Task: estimate the r²SCAN with HSE06 band edges result for the point defect Va<sub>P</sub> in tetragonal ordered In<sub>0.5</sub>Al<sub>0.5</sub>P (P-4m2).
Answer: (+/3+) level relative to the valence band maximum 0.04 eV, (+/3+) level's depth below the conduction band minimum 2.23 eV, (0/+) level relative to the valence band maximum 1.47 eV, (0/+) level's depth below the conduction band minimum 0.80 eV, (-/0) level relative to the valence band maximum 1.84 eV and (-/0) level's depth below the conduction band minimum 0.43 eV

Task: estimate the HSE06 result for Ga on Ge's site in zinc-blende GeSi (F-43m).
Answer: (-/0) level relative to the valence band maximum 0.03 eV

Task: estimate the HSE06 result for the point defect Va<sub>F</sub> in monoclinic NaY(PO<sub>4</sub>)F (C2/m) (remark: further charges may be stable).
Answer: (0/+) level relative to the valence band maximum 5.73 eV, (0/+) level's depth below the conduction band minimum 1.79 eV, (-/0) level relative to the valence band maximum 6.57 eV and (-/0) level's depth below the conduction band minimum 0.95 eV

Task: estimate the r2SCAN result for the point defect N<sub>i</sub> in amorphous Ta<sub>2</sub>O<sub>5</sub> (mean over sites) (remark: the same calculation in HSE06 failed its lab check; a learned potential made the glass).
Answer: (3-/0) level relative to the valence band maximum 2.12 eV and (3-/+) level relative to the valence band maximum 2.00 eV

Q: What does DD-RSH-CAM give for the point defect Va<sub>N</sub> in orthorhombic Hf<sub>3</sub>O<sub>3</sub>N<sub>2</sub> (Cmcm) (remark: further charges may be stable)?
A: The (2-/-) level relative to the valence band maximum is 4.86 eV, the (2-/-) level's depth below the conduction band minimum is 0.56 eV, the (3-/2-) level relative to the valence band maximum is 5.15 eV and the (3-/2-) level's depth below the conduction band minimum is 0.26 eV.

Q: What does r²SCAN+rVV10 with HSE06 band edges give for the point defect F<sub>i</sub> in monoclinic Ca<sub>2</sub>BiF (P2<sub>1</sub>/c) (remark: further charges may be stable)?
A: The (-/+) level relative to the valence band maximum is 0.38 eV and the (-/+) level's depth below the conduction band minimum is 1.18 eV.

Task: estimate the r²SCAN with HSE06 band edges result for the point defect Va<sub>In</sub> in CuPt-type In<sub>0.5</sub>Ga<sub>0.5</sub>P.
Answer: (3-/2-) level relative to the valence band maximum 1.14 eV and (3-/2-) level's depth below the conduction band minimum 0.35 eV

Task: estimate the HSE06 result for interstitial H in Mg3ZnO4 (Cmmm).
Answer: (-/+) level relative to the valence band maximum 4.47 eV and (-/+) level's depth below the conduction band minimum 0.82 eV

Q: What does HSE06 give for the point defect Va<sub>S</sub> in orthorhombic AgBi<sub>2</sub>InS<sub>5</sub> (Cmc2<sub>1</sub>) (site 4a at 0 0.43 0.93)?
A: The (0/2+) level relative to the valence band maximum is 0.87 eV, the (0/2+) level's depth below the conduction band minimum is 1.00 eV, the (2-/0) level relative to the valence band maximum is 1.45 eV and the (2-/0) level's depth below the conduction band minimum is 0.41 eV.

Q: What does r²SCAN with HSE06 band edges give for the point defect Ti<sub>Hf</sub> in orthorhombic hafnium dioxide (Pca2<sub>1</sub>)?
A: The (0/2+) level relative to the valence band maximum is 0.74 eV, the (0/2+) level's depth below the conduction band minimum is 5.35 eV, the (-/0) level relative to the valence band maximum is 3.94 eV, the (-/0) level's depth below the conduction band minimum is 2.15 eV, the (2-/-) level relative to the valence band maximum is 4.97 eV and the (2-/-) level's depth below the conduction band minimum is 1.11 eV.

Task: estimate the HSE06 result for the point defect Cl<sub>i</sub> in amorphous WO<sub>3</sub> (mean over sites) (remark: this method failed its lab check; a learned potential made the glass).
Answer: (0/+) level relative to the valence band maximum 2.72 eV, (0/+) level's depth below the conduction band minimum 1.05 eV, (-/0) level relative to the valence band maximum 1.36 eV, (-/0) level's depth below the conduction band minimum 2.41 eV, (-/+) level relative to the valence band maximum 2.04 eV and (-/+) level's depth below the conduction band minimum 1.73 eV

Task: estimate the HSE06 result for the point defect In<sub>Sn</sub> in monoclinic SrSn<sub>2</sub>Cl<sub>6</sub>·5H<sub>2</sub>O (C2/c).
Answer: (-/+) level relative to the valence band maximum 2.22 eV and (-/+) level's depth below the conduction band minimum 2.60 eV